DFT results

## AgPdF5 (space group No. 71)
DFT (r2SCAN) results
plasma frequency: 2.89 eV
rms Fermi velocity: 4.37 ×10⁵ m/s
resistivity times mean free path: 29.6 ×10⁻¹⁶ Ω m²
lowest plasma frequency: 1.07 eV
highest plasma frequency: 3.54 eV
resistivity times mean free path along best axis: 20.6 ×10⁻¹⁶ Ω m²

## EuNiAl4Si2 (space group No. 123)
DFT (r2SCAN) results
plasma frequency: 3.46 eV
rms Fermi velocity: 5.68 ×10⁵ m/s
resistivity times mean free path: 25.2 ×10⁻¹⁶ Ω m²
lowest plasma frequency: 3.05 eV
highest plasma frequency: 3.65 eV
resistivity times mean free path along best axis: 23.3 ×10⁻¹⁶ Ω m²

## Sc12Co6Zn (space group No. 204)
DFT (r2SCAN) results
plasma frequency: 1.72 eV
rms Fermi velocity: 1.55 ×10⁵ m/s
resistivity times mean free path: 28.8 ×10⁻¹⁶ Ω m²
spin polarisation of current: 4 %

## Sc4Se3S2 (space group C2/m)
DFT (r2SCAN) results
plasma frequency: 3.15 eV
rms Fermi velocity: 4.45 ×10⁵ m/s
resistivity times mean free path: 23.2 ×10⁻¹⁶ Ω m²
lowest plasma frequency: 2.83 eV
highest plasma frequency: 3.36 eV
resistivity times mean free path along best axis: 21.3 ×10⁻¹⁶ Ω m²

## Mg8InGa2 (space group No. 2)
DFT (r2SCAN) results
plasma frequency: 6.24 eV
rms Fermi velocity: 9.43 ×10⁵ m/s
resistivity times mean free path: 12.7 ×10⁻¹⁶ Ω m²
lowest plasma frequency: 5.86 eV
highest plasma frequency: 6.73 eV
resistivity times mean free path along best axis: 11.4 ×10⁻¹⁶ Ω m²

## Sr2Au4ZnGe3 (space group No. 115)
DFT (r2SCAN) results
plasma frequency: 4.83 eV
rms Fermi velocity: 6.84 ×10⁵ m/s
resistivity times mean free path: 15.2 ×10⁻¹⁶ Ω m²
lowest plasma frequency: 4.12 eV
highest plasma frequency: 5.15 eV
resistivity times mean free path along best axis: 13.1 ×10⁻¹⁶ Ω m²

## Sc2Zn (space group No. 63)
DFT (r2SCAN) results
plasma frequency: 2.91 eV
rms Fermi velocity: 2.53 ×10⁵ m/s
resistivity times mean free path: 16.3 ×10⁻¹⁶ Ω m²
lowest plasma frequency: 2.54 eV
highest plasma frequency: 3.41 eV
resistivity times mean free path along best axis: 13.6 ×10⁻¹⁶ Ω m²

## SrPt2Sb2 (space group No. 12)
DFT (r2SCAN) results
plasma frequency: 4.54 eV
rms Fermi velocity: 6.90 ×10⁵ m/s
resistivity times mean free path: 17.0 ×10⁻¹⁶ Ω m²
lowest plasma frequency: 4.46 eV
highest plasma frequency: 4.67 eV
resistivity times mean free path along best axis: 16.5 ×10⁻¹⁶ Ω m²

## HfNb4Ir5 (space group No. 123)
DFT (r2SCAN) results
plasma frequency: 6.86 eV
rms Fermi velocity: 6.33 ×10⁵ m/s
resistivity times mean free path: 7.03 ×10⁻¹⁶ Ω m²
lowest plasma frequency: 6.33 eV
highest plasma frequency: 7.11 eV
resistivity times mean free path along best axis: 6.34 ×10⁻¹⁶ Ω m²

## VIr (space group No. 63)
DFT (r2SCAN) results
plasma frequency: 1.81 eV
rms Fermi velocity: 2.39 ×10⁵ m/s
resistivity times mean free path: 45.7 ×10⁻¹⁶ Ω m²
lowest plasma frequency: 1.46 eV
highest plasma frequency: 2.29 eV
resistivity times mean free path along best axis: 29.4 ×10⁻¹⁶ Ω m²

## Y2Cu6Al (space group No. 164)
DFT (r2SCAN) results
plasma frequency: 4.39 eV
rms Fermi velocity: 5.24 ×10⁵ m/s
resistivity times mean free path: 15.0 ×10⁻¹⁶ Ω m²
lowest plasma frequency: 4.13 eV
highest plasma frequency: 4.87 eV
resistivity times mean free path along best axis: 13.0 ×10⁻¹⁶ Ω m²

## Ni9Ge2S2 (space group No. 119)
DFT (r2SCAN) results
plasma frequency: 2.70 eV
rms Fermi velocity: 2.44 ×10⁵ m/s
resistivity times mean free path: 17.7 ×10⁻¹⁶ Ω m²
lowest plasma frequency: 1.44 eV
highest plasma frequency: 3.15 eV
resistivity times mean free path along best axis: 13.3 ×10⁻¹⁶ Ω m²

## La8RhIn2 (space group C2/m)
DFT (r2SCAN) results
plasma frequency: 2.29 eV
rms Fermi velocity: 2.54 ×10⁵ m/s
resistivity times mean free path: 25.5 ×10⁻¹⁶ Ω m²
lowest plasma frequency: 1.81 eV
highest plasma frequency: 2.76 eV
resistivity times mean free path along best axis: 18.5 ×10⁻¹⁶ Ω m²

## CrFe2GaC (space group No. 123)
DFT (r2SCAN) results
plasma frequency: 2.71 eV
rms Fermi velocity: 2.30 ×10⁵ m/s
resistivity times mean free path: 16.8 ×10⁻¹⁶ Ω m²
lowest plasma frequency: 2.64 eV
highest plasma frequency: 2.85 eV
resistivity times mean free path along best axis: 14.5 ×10⁻¹⁶ Ω m²

## CuPdRhSe4 (space group No. 74)
DFT (r2SCAN) results
plasma frequency: 1.32 eV
rms Fermi velocity: 1.99 ×10⁵ m/s
resistivity times mean free path: 73.7 ×10⁻¹⁶ Ω m²
lowest plasma frequency: 1.22 eV
highest plasma frequency: 1.42 eV
resistivity times mean free path along best axis: 71.7 ×10⁻¹⁶ Ω m²

## Ta3Al5 (space group No. 65)
DFT (r2SCAN) results
plasma frequency: 4.41 eV
rms Fermi velocity: 5.60 ×10⁵ m/s
resistivity times mean free path: 15.1 ×10⁻¹⁶ Ω m²
lowest plasma frequency: 4.14 eV
highest plasma frequency: 4.74 eV
resistivity times mean free path along best axis: 13.3 ×10⁻¹⁶ Ω m²

## Hf6NiAl2 (space group No. 189)
DFT (r2SCAN) results
plasma frequency: 3.86 eV
rms Fermi velocity: 3.78 ×10⁵ m/s
resistivity times mean free path: 13.5 ×10⁻¹⁶ Ω m²
lowest plasma frequency: 1.90 eV
highest plasma frequency: 6.12 eV
resistivity times mean free path along best axis: 5.70 ×10⁻¹⁶ Ω m²

## AgAu6Al2 (space group No. 38)
DFT (r2SCAN) results
plasma frequency: 5.47 eV
rms Fermi velocity: 9.60 ×10⁵ m/s
resistivity times mean free path: 16.5 ×10⁻¹⁶ Ω m²
lowest plasma frequency: 5.28 eV
highest plasma frequency: 5.77 eV
resistivity times mean free path along best axis: 15.4 ×10⁻¹⁶ Ω m²

## Ti2Nb3B6 (space group No. 65)
DFT (r2SCAN) results
plasma frequency: 3.63 eV
rms Fermi velocity: 5.23 ×10⁵ m/s
resistivity times mean free path: 20.5 ×10⁻¹⁶ Ω m²
lowest plasma frequency: 2.97 eV
highest plasma frequency: 4.41 eV
resistivity times mean free path along best axis: 14.5 ×10⁻¹⁶ Ω m²

## Mg4Ni3Rh (space group No. 166)
DFT (r2SCAN) results
plasma frequency: 4.85 eV
rms Fermi velocity: 8.54 ×10⁵ m/s
resistivity times mean free path: 18.5 ×10⁻¹⁶ Ω m²
lowest plasma frequency: 4.83 eV
highest plasma frequency: 4.88 eV
resistivity times mean free path along best axis: 18.5 ×10⁻¹⁶ Ω m²

## CuRhIrS4 (space group No. 74)
DFT (r2SCAN) results
plasma frequency: 2.00 eV
rms Fermi velocity: 2.15 ×10⁵ m/s
resistivity times mean free path: 27.7 ×10⁻¹⁶ Ω m²
lowest plasma frequency: 1.86 eV
highest plasma frequency: 2.11 eV
resistivity times mean free path along best axis: 25.3 ×10⁻¹⁶ Ω m²

## Ca6Ag2Ga (space group No. 69)
DFT (r2SCAN) results
plasma frequency: 2.99 eV
rms Fermi velocity: 4.49 ×10⁵ m/s
resistivity times mean free path: 26.7 ×10⁻¹⁶ Ω m²
lowest plasma frequency: 2.28 eV
highest plasma frequency: 4.04 eV
resistivity times mean free path along best axis: 16.0 ×10⁻¹⁶ Ω m²

## La2AgAl7 (space group P-4m2)
DFT (r2SCAN) results
plasma frequency: 2.33 eV
rms Fermi velocity: 4.08 ×10⁵ m/s
resistivity times mean free path: 40.5 ×10⁻¹⁶ Ω m²
lowest plasma frequency: 2.06 eV
highest plasma frequency: 2.45 eV
resistivity times mean free path along best axis: 36.7 ×10⁻¹⁶ Ω m²

## Mn2Sb3 (space group No. 167)
DFT (r2SCAN) results
plasma frequency: 1.73 eV
rms Fermi velocity: 2.50 ×10⁵ m/s
resistivity times mean free path: 46.6 ×10⁻¹⁶ Ω m²
lowest plasma frequency: 1.71 eV
highest plasma frequency: 1.78 eV
resistivity times mean free path along best axis: 43.7 ×10⁻¹⁶ Ω m²